crystal	symmetry	case	functional	remark	result	experiment
RbGa₃O₅	P2₁2₁2₁	H at an interstitial site	the study of a defect in DD-RSH-CAM (with r²SCAN's lattice and size correction)	-	defect's donor level by DD-RSH-CAM, below the conduction-band bottom 0.81 eV; defect's acceptor level by DD-RSH-CAM, above the valence-band top 5.61 eV; defect's deepest level by DD-RSH-CAM, from the nearer band edge 0.81 eV; formation energy of interstitial H⁺ at the valence-band top, from H2 gas, by DD-RSH-CAM -4.14 eV	-
K2NaInAs2	Ibam	-	DFT-HSE06	-	calculated least direct gap 1.32 eV; density 3.42 g/cm³; energy above competing phases -48 meV/atom	K2NaInAs2 (orthorhombic): density 3.461 g/cm³ (calculated from X-ray cell)
ordered GeTe₀.₈Se₀.₂	I4/mmm	-	HSE06 with spin–orbit coupling	-	undoped carriers of each sign (300 K) 2.5e+16 per cm³; undoped carriers of each sign (600 K) 1.8e+18 per cm³; undoped carriers of each sign (900 K) 1.3e+19 per cm³	-
Y6GaS5	C2/m	-	DFT-r2SCAN	-	energy of formation -2.04 eV per atom	-
FeSnPb	Ima2	on the lattice of RuSnPb	v2-sregTM	-	density of states within about 0.2 eV of the Fermi level 0.607 states/eV per atom; spin polarisation near the Fermi level -27.84 %; largest spin moment on one atom 2.261 μB	-
Ga₂Ti₅N₃	R3̄m	-	DFT-r2SCAN	-	highest phonon energy 76 meV	-
CdSnSSe	Pmm2	at a pressure of 2 GPa	r²SCAN+rVV10	-	density of states within about 0.2 eV of the Fermi level 0.196 states/eV per atom	-
film of crystalline Ta₃Ni on HfSiO₄, with 2 O/nm² at the interface	-	-	r²SCAN with HSE06 band edges	a learned potential made the glass; doubtful	hole barrier 4.226 eV	-
KPuSn₂Br₈	P2/m	-	r²SCAN+rVV10	-	sizes of spin moments (with spin-orbit coupling, Pu) 4.62 μB; net spin moment (with spin-orbit coupling) 4.85 μB per formula unit	-
HfTiMoRh	P4mm	-	DFT-r2SCAN	-	energy of formation -0.52 eV per atom	-
Cs₄CaCr₃I₁₂	Im3̄	-	r²SCAN+rVV10	-	density 4.74 g/cm³; energy above competing phases 26 meV/atom; cohesive energy 2.96 eV/atom	-
ordered ZnS₀.₇₅Te₀.₂₅	R3m	-3% axial strain in the [0001] direction	DFT-PBEsol	without LO-TO splitting	top optical phonon 344 cm⁻¹	-
Si₀.₆₇La₀.₂₈Al₀.₀₅O₁.₃₅₇N₀.₃₁₈ glass	-	-	r²SCAN+rVV10	a learned potential made the glass	Cahill-Pohl minimum thermal conductivity at 300 K 0.94 W/(m K); Cahill-Pohl minimum thermal conductivity at high temperature 1.1 W/(m K); longitudinal speed of sound 5.36 km/s; transverse speed of sound 2.87 km/s	-
NaCeTi₂O₆	Pmn2₁	-	r²SCAN+U	-	mean Bader charge (Na) 0.89 e; mean Bader charge (Ce) 2.17 e; mean Bader charge (Ti) 2.38 e; mean Bader charge (O) -1.30 e	-
Cu₂MgSiSe₃.₅₈₃S₀.₄₁₇	Pmn2₁	random alloy	DFT-HSE06	-	calculated band gap 2.19 eV	-
Hg₅ZnSeSTe₄	P3m1	m/n superlattice, m = 2, n = 2	vdW-DF3-opt2	-	energy of formation -0.14 eV per atom	-
Sc₃B₄C	Cm	-	DFT-r2SCAN	-	volume 10.7 Å³ per atom	-
RbZrS₂F	P2₁/m	-	r²SCAN+rVV10	-	mean electron mass 0.97 electron masses	-
W₂CrRh₉	P4/mmm	-	r²SCAN with spin–orbit coupling	-	orbital moments (spins along c, W) -0.012 μB; orbital moments (spins along a, W) -0.014 μB	-
Cr₄GeSe₈	F4̄3m	neutral native Se interstitial, supercell of 26 atoms	DFT-r2SCAN	-	largest shift of a host atom 1.184 Å	-
sulvanite Cu3NbS4	P-43m	-	DFT-HSE06	-	electronic permittivity 5.49; refractive index 2.34; birefringence 0.000; reflectance below the gap 0.161; electronic polarisability 23.6 Å³ per formula unit	-
C2H6KN4O4P	Fdd2	-	r²SCAN+rVV10 and r²SCAN	-	elastic constant (C11) 48.1 GPa; elastic constant (C12) 22.8 GPa; elastic constant (C13) 28.5 GPa; elastic constant (C22) 72.8 GPa; elastic constant (C23) 17.7 GPa; elastic constant (C33) 39.4 GPa	-
CsYTiSe₄	P2₁/m	-	r²SCAN+rVV10 shifted to the HSE06 gap	-	refractive index at 589 nm (perpendicular to the ab plane) 2.53; refractive index at 589 nm (along b) 2.67; refractive index at 589 nm (along a) 2.73	-
CrNi₆Ga	P4/mmm	-	r²SCAN with spin–orbit coupling	-	spin magnetisation 0.18 T	-
NbPd₆Cd	P4/mmm	B at an interstitial site	DFT-r2SCAN	-	binding energy of one added B atom 0.69 eV; volume that one added B atom takes up 8.4 Å³; change of the cell's net moment with one B atom added 0.00 μB	-
Hf₃Se₄Te₂	C2/m	sheet, 2 monolayers	r²SCAN+D3(BJ)	-	cleavage energy 0.34 J/m²	-
ordered In₀.₈₇₅Al₀.₁₂₅Sb	F4̄3m	-	r²SCAN+rVV10 shifted to the HSE06 gap	-	direct absorption at 589 nm 38 per μm; efficiency of an ideal solar cell 0.5 μm thick by direct absorption 17.0 %	-
CaPb₂Hf₃O₉	Cmmm	at a pressure of 4.5 GPa	vdW-DF-cx	doubtful	hole mass (harmonic mean over directions) 1.633 m_e	-
MnGa₄Al	I4/mcm	-	DFT-r2SCAN	-	shear modulus 32.7 GPa; Young's modulus 85.2 GPa; Poisson ratio 0.30; density 6.02 g/cm³; hydrostatic bulk modulus 71.1 GPa; universal anisotropy index 0.54	-
Co6InN3	Cm	-	DFT-r2SCAN	-	energy of formation 0.20 eV per atom	-
FeSiP₃O₁₁	R3̄c	-	r²SCAN+U	-	electrons per atom (filled shells, Fe 3d) 5.5; band centre from the valence band top (filled shells, Fe 3d) -5.51 eV; electrons per atom (filled shells, Si 3p) 0.9; band centre from the valence band top (filled shells, Si 3p) -6.15 eV; electrons per atom (filled shells, P 3p) 1.1; band centre from the valence band top (filled shells, P 3p) -5.52 eV	-
C₅H₃BrN₂S	P2₁/c	-	r²SCAN+rVV10 shifted to the HSE06 gap	-	onset of direct absorption at 1 per μm 4.27 eV; calculated onset above band gap 0.04 eV; onset of direct absorption at 10 per μm 4.28 eV; direct absorption at 589 nm 0.00 per μm; efficiency of an ideal solar cell 0.5 μm thick by direct absorption 0.0 %	-